Simulation summary

Pd2OF2 [P1] by DFT-r2SCAN → electron mass within layers 1.9 m_e, electron density of states mass 3.7 m_e, effective density of conduction states at 300 K 1.8e+20 per cm³, distance to the next conduction band 0.78 eV, hole mass 3.8 m_e, hole mass within layers 4.4 m_e
BaS [Pm-3m], at 1.5 GPa by DFT-PBEsol → electron effective mass 0.33 m_e
SrHo2S4 [Pnma], (100) surface, ending in Sr over S by DFT-r2SCAN → outer atoms move out from slab middle (Sr) -0.46 Å
PtNi3Al4 [I4/mmm, No. 139], neutral Al_Pt defect, periodic cell with 32 atoms by optB88-vdW → density of states within about 0.4 eV of the Fermi level 0.383 states/eV per atom
ZrNbCr [Imma] by r2SCAN + SOC → orbital moments (spins along c, Cr) -0.030 μB, orbital moments (spins along b, Cr) -0.033 μB
A15 Mo3Sn [Pm-3n, No. 223] by DFT (LDA) → density of states within about 0.2 eV of the Fermi level 0.590 states/eV per atom
Sr7Mn4O13 [P21/c, No. 14] by r2SCAN+U → shear modulus 54 GPa, Young's modulus 135 GPa
Cs2LiRhF6 [P-3m1] by DFT-HSE06 (remark: doubtful) → electron effective mass 5.83 m_e
Rb6LuS4 [P63mc, No. 186] by r2SCAN+rVV10 → volume 36 Å³/atom
Mn2Ga3Si2 [I4/mmm, No. 139] by DFT-r2SCAN → magnetic moment 0.0 μB/atom
Ba2Ta6O15(TeO3)2 [C2/m, No. 12] by DFT-HSE06 → calculated least direct gap 4.46 eV, calculated band gap with spin-orbit coupling 4.32 eV, calculated least direct gap with spin-orbit coupling 4.43 eV
Ag3CuAl2 [P4mm], (110) surface, 4.3 Å film by DFT-r2SCAN → work function 4.3 eV